Compound	Symmetry	System	Functional	Result
Sr2GeTe2S2	P21/m	holes	HSE06+SOC	thermoelectric power at 300 K and a carrier density of 1e+18 cm⁻³ 398 μV K⁻¹; thermoelectric power at 300 K and a carrier density of 1e+19 cm⁻³ 210 μV K⁻¹; thermoelectric power at 300 K and a carrier density of 1e+20 cm⁻³ 72 μV K⁻¹
cubic AlCs2F6Na	-	(001) in-plane biaxial strain of +1%	PET-OMat-S (machine-learned potential)	min. optical phonon freq. at Γ (imag. as negative) 77.21 cm^-1